Simulation summary

With r2SCAN, we obtain for Co2SrGeAs (space group I4mm, tetragonal) a closest Co–As contact distance of 2.33 Å, a closest Co–Ge contact distance of 2.33 Å and a closest Sr–As contact distance of 3.25 Å.
With r2SCAN, we obtain for ZnFe2Sc3 (space group P4/mmm, tetragonal) a closest Fe–Fe contact distance of 2.66 Å, a closest Sc–Fe contact distance of 2.72 Å and a closest Sc–Zn contact distance of 2.91 Å.
With r2SCAN, we obtain for Cs4AgAu3 (space group Pmm2) a closest Ag–Au contact distance of 2.85 Å, a closest Au–Au contact distance of 2.93 Å, a closest Cs–Ag contact distance of 3.59 Å and a closest Cs–Au contact distance of 3.59 Å.
Calculations on Ga2Mg3Ba2 (space group C2/m, monoclinic) with r2SCAN yield a closest Mg–Ga contact distance of 2.84 Å and a closest Ba–Ga contact distance of 3.54 Å.
With r2SCAN, we obtain for Au3Ag2Sr3 (space group Cmcm, orthorhombic) a closest Ag–Au contact distance of 2.77 Å, a closest Sr–Ag contact distance of 3.27 Å and a closest Sr–Au contact distance of 3.27 Å.
With r2SCAN, we obtain for Rb2PaOs3O12 (space group C2) a closest Os–O contact distance of 1.88 Å, a closest Pa–O contact distance of 2.15 Å and a closest Rb–O contact distance of 3.14 Å.
Calculations on Pd2La2SiP (space group P-6m2, hexagonal) with r2SCAN yield a closest Pd–P contact distance of 2.46 Å, a closest Pd–Si contact distance of 2.46 Å and a closest La–Pd contact distance of 3.20 Å.
Calculations on IrRh5Ta4 (space group P-1, triclinic) with r2SCAN yield a closest Ta–Rh contact distance of 2.66 Å and a closest Ta–Ir contact distance of 2.68 Å.